compound & space group & functional & result \\
\hline
Cu$_2$NaO$_2$ & No. 62 & DFT-r2SCAN & bulk modulus K 74 GPa \\
Cs4BaV6O18 & R3c & r2SCAN+SOC & valence-band spin splitting 5 meV; conduction-electron spin splitting 0.00 meV \\
AgY$_6$Te$_5$ & No. 12 & r2SCAN+rVV10 & unscreened Drude plasma frequency ħω_p 2.30 eV; lowest of the three principal unscreened plasma energies 2.22 eV; lowest plasmon energy 15.48 eV; LSPR quality factor −ε′/ε″ (λ = 633 nm) 0.02; fraction of incident sunlight absorbed by an opaque specimen 57 %; visible transmittance T$_{vis}$ at a film thickness of 10 nm 58 % \\
Pb$_2$SeI$_2$ & No. 166 & r2SCAN+rVV10 & hull distance 8 meV atom⁻¹; energy of cohesion 3.06 eV atom⁻¹; D$_{calc}$ 6.80 g/cm3; DFT+SOC formation energy -0.604 eV atom⁻¹ \\